Simulation summary

HSE predicts that CdSn₃Se₄ (P4/mmm) has a cell volume of 210.1 Å³, a number of formula units Z of 1 and a volume per atom of 26.26 Å³.

MACE-MPA-0 (machine-learned potential) predicts that VMoN₂ (P6̄m2) has a cell volume of 75.85 Å³ and a number of formula units Z of 2.

r²SCAN predicts that BiMgPtO₆ (P4₂nm) has a cell volume (18 atoms) of 211.9 Å³ and a volume per atom of 11.77 Å³.

r²SCAN gives InGa2AlO6 (C2/c) a cell volume of 440.4 Å³ and a number of formula units Z of 4.

PET-OMat-S (machine-learned potential) predicts that Ta2VMoGa2 (P-4m2) has a cell volume (6 atoms) of 95.72 Å³.

r²SCAN predicts that Cs5AuI4 (I4/mmm) has a cell volume of 1145 Å³ and a number of formula units Z of 2.

MACE-MPA-0 (machine-learned potential) predicts that fluorite-type PtSn₂ (Fm3̄m) has a cell volume (Z = 4) of 282.3 Å³.

HSE gives Cu₂BeGeSe₄ (I4̄) a cell volume (Z = 2) of 326.9 Å³ and a volume per atom of 20.43 Å³.